CdInSbTe [R3m] by r2SCAN+rVV10 and r2SCAN -> wavenumber ν̃ of the most intense IR line 182 1/cm, infrared intensity IIR of the strongest IR-active phonon 181 km/mol, sum of IR intensities 524 km/mol, ωLO,max 191 1/cm